DFT results

1. Bi5Os2O12 (C2/m, No. 12): r2SCAN shifted to the HSE06 gap computed offset of the absorption onset above the band gap 0.15 eV, direct optical absorption onset E_onset at 10 μm⁻¹ 1.42 eV, coefficient of direct absorption for 589 nm light 14 per μm, photovoltaic efficiency limit of a 0.5 μm film from direct optical transitions 24.9 %
2. Na2InSn2Cl7 (Imm2, No. 44): r2SCAN+rVV10 shifted to the HSE06 gap computed offset of the absorption onset above the band gap 0.00 eV, direct optical absorption onset E_onset at 10 μm⁻¹ 3.18 eV, coefficient of direct absorption for 589 nm light 0.00 per μm, photovoltaic efficiency limit of a 0.5 μm film from direct optical transitions 9.0 %
3. Cs2NbBr2Cl4 (I4/mmm, No. 139): r2SCAN+rVV10 shifted to the HSE06 gap computed offset of the absorption onset above the band gap 0.34 eV, direct optical absorption onset E_onset at 10 μm⁻¹ 1.74 eV, coefficient of direct absorption for 589 nm light 0.0070 per μm, photovoltaic efficiency limit of a 0.5 μm film from direct optical transitions 7.9 %
4. Rb2TiI4Cl2 (C2/m, No. 12): r2SCAN+rVV10 shifted to the HSE06 gap computed offset of the absorption onset above the band gap 0.09 eV, direct optical absorption onset E_onset at 10 μm⁻¹ 2.11 eV, photovoltaic efficiency limit of a 0.5 μm film from direct optical transitions 21.7 %
5. K3WCl2F6 (P-3m1, No. 164): r2SCAN+U shifted to the HSE06 gap computed offset of the absorption onset above the band gap 1.13 eV, direct optical absorption onset E_onset at 10 μm⁻¹ 5.95 eV, coefficient of direct absorption for 589 nm light 0.00 per μm, photovoltaic efficiency limit of a 0.5 μm film from direct optical transitions 1.1 %
6. K2Cu2NpTe4 (C2/m, No. 12): r2SCAN+rVV10 shifted to the HSE06 gap computed offset of the absorption onset above the band gap 0.19 eV
7. Tl2Y2TiS6 (C2/m): r2SCAN+rVV10 shifted to the HSE06 gap computed offset of the absorption onset above the band gap 0.24 eV, direct optical absorption onset E_onset at 10 μm⁻¹ 2.27 eV, coefficient of direct absorption for 589 nm light 5.1 per μm, photovoltaic efficiency limit of a 0.5 μm film from direct optical transitions 23.4 %
8. Zr2RuPdSb2 (I-42d, No. 122): r2SCAN shifted to the HSE06 gap computed offset of the absorption onset above the band gap 0.63 eV, direct optical absorption onset E_onset at 10 μm⁻¹ 2.15 eV, coefficient of direct absorption for 589 nm light 7.4 per μm, photovoltaic efficiency limit of a 0.5 μm film from direct optical transitions 17.9 %
9. K2P2S6 (Immm, No. 71): r2SCAN+rVV10 shifted to the HSE06 gap computed offset of the absorption onset above the band gap 0.28 eV, direct optical absorption onset E_onset at 10 μm⁻¹ 3.57 eV, coefficient of direct absorption for 589 nm light 0.00 per μm, photovoltaic efficiency limit of a 0.5 μm film from direct optical transitions 6.0 %
10. AuAlSe2 (C2, No. 5): r2SCAN+rVV10 shifted to the HSE06 gap computed offset of the absorption onset above the band gap 0.34 eV, direct optical absorption onset E_onset at 10 μm⁻¹ 3.44 eV, coefficient of direct absorption for 589 nm light 0.00 per μm, photovoltaic efficiency limit of a 0.5 μm film from direct optical transitions 6.6 %
11. NaCuIn2Se4 (I-4, No. 82): r2SCAN+rVV10 shifted to the HSE06 gap computed offset of the absorption onset above the band gap 0.08 eV, direct optical absorption onset E_onset at 10 μm⁻¹ 2.48 eV, coefficient of direct absorption for 589 nm light 7.1 per μm, photovoltaic efficiency limit of a 0.5 μm film from direct optical transitions 31.3 %
12. Sr2InRuO6 (C2/m, No. 12): r2SCAN shifted to the HSE06 gap computed offset of the absorption onset above the band gap 0.15 eV, direct optical absorption onset E_onset at 10 μm⁻¹ 3.04 eV, coefficient of direct absorption for 589 nm light 0.00 per μm, photovoltaic efficiency limit of a 0.5 μm film from direct optical transitions 7.3 %